{"compound": "geikielite (magnesium titanate)", "space_group": "R-3", "method": "DFT (LDA)", "volume of the conventional unit cell (hexagonal axes, Z = 6) [Å³]": 297.2, "volume per atom [Å³]": 9.906}
{"compound": "orthorhombic Ge2MoSi4Ti2", "space_group": "C222", "method": "r2SCAN+SOC", "volume of the conventional unit cell (Z = 2) [Å³]": 257.3}
{"compound": "monoclinic Ba2S2SrTe", "space_group": "Cm", "method": "DFT-PBEsol", "volume of the conventional unit cell [Å³]": 795.4, "number of formula units Z": 4}
{"compound": "tetragonal GeIn2N4Zn", "space_group": "I-42m", "method": "DFT-r2SCAN", "volume of the conventional unit cell [Å³]": 214.1, "number of formula units Z": 2, "volume per atom [Å³]": 13.38}
{"compound": "monoclinic Ba2ClCsS4Sn", "space_group": "P2_1/c", "method": "DFT-r2SCAN", "volume of the conventional unit cell (Z = 4) [Å³]": 1142}
{"compound": "V2TaIr", "space_group": "P42/mmc", "method": "DFT (LDA)", "volume of the conventional unit cell (Z = 2) [Å³]": 114.5}
{"compound": "rhombohedral magnesium sulfide", "space_group": "R3m", "method": "HSE06+D3", "volume of the conventional unit cell (hexagonal axes) [Å³]": 506.1, "number of atoms in the cell": 30, "volume per atom [Å³]": 16.87}
{"compound": "Ba3SrNb2O9", "space_group": "P-3m1", "method": "DFT-PBEsol", "volume of the conventional unit cell (15 atoms) [Å³]": 232.3, "volume per atom [Å³]": 15.49}
{"compound": "orthorhombic ordered Ge0.25Sn0.75O2", "space_group": "Immm", "method": "DFT-PBE", "volume of the conventional unit cell [Å³]": 285.7, "number of atoms in the cell": 24, "volume per atom [Å³]": 11.90}
{"compound": "rhombohedral CaCl6Li2Mg", "space_group": "R3", "method": "DFT-r2SCAN", "volume of the conventional unit cell (hexagonal axes, 30 atoms) [Å³]": 649.2}
{"compound": "triclinic LiMnO5P", "space_group": "P-1", "method": "MACE-MPA-0 (machine-learned potential)", "volume of the conventional unit cell (Z = 2) [Å³]": 167.3}
{"compound": "FeRh3Al2", "space_group": "P4/mmm", "method": "DFT-r2SCAN", "volume of the conventional unit cell (6 atoms) [Å³]": 79.62}
{"compound": "cubic AgORb3", "space_group": "Pm-3m", "method": "DFT-HSE06", "volume of the conventional unit cell [Å³]": 178.1, "number of atoms in the cell": 5}
{"compound": "monoclinic GeO8TiZr2", "space_group": "Cm", "method": "rigid-ion Morse (force field)", "volume of the conventional unit cell [Å³]": 321.4, "number of atoms in the cell": 24}
{"compound": "trigonal O6RhWY", "space_group": "P-31c", "method": "DFT-r2SCAN", "volume of the conventional unit cell (Z = 2) [Å³]": 208.4}
{"compound": "monoclinic O7SeTeZn2", "space_group": "P2_1", "method": "DFT-r2SCAN", "volume of the conventional unit cell (Z = 2) [Å³]": 299.4, "volume per atom [Å³]": 13.61}
{"compound": "orthorhombic CoFe2Rh", "space_group": "Cmmm", "method": "DFT-PBEsol", "volume of the conventional unit cell (Z = 4) [Å³]": 193.8}
{"compound": "C14 Laves phase HfMn2", "method": "r2SCANh", "volume of the conventional unit cell [Å³]": 205.4, "number of atoms in the cell": 12, "volume per atom [Å³]": 17.12}
{"compound": "AlNb2GaSb2", "space_group": "P-4m2", "method": "PET-OMat-S (machine-learned potential)", "volume of the conventional unit cell [Å³]": 118.3, "number of formula units Z": 1, "volume per atom [Å³]": 19.72}
{"compound": "orthorhombic AlCoLa", "space_group": "Pbcm", "method": "DFT-PBEsol", "volume of the conventional unit cell [Å³]": 229.0, "number of atoms in the cell": 12}
{"compound": "LuMoO4", "space_group": "C2/c", "method": "r2SCAN0", "volume of the conventional unit cell (24 atoms) [Å³]": 277.9}
{"compound": "Zn3BeAlAsS4", "space_group": "P1", "method": "DFT-r2SCAN", "volume of the conventional unit cell [Å³]": 190.8, "number of atoms in the cell": 10}
{"compound": "trigonal Ga3InP3Sb", "space_group": "P3m1", "method": "SevenNet-0 (machine-learned potential)", "volume of the conventional unit cell [Å³]": 193.2, "number of formula units Z": 1}
{"compound": "tetragonal BNi4Si", "space_group": "P4/mmm", "method": "DFT-r2SCAN", "volume of the conventional unit cell (Z = 1) [Å³]": 64.18}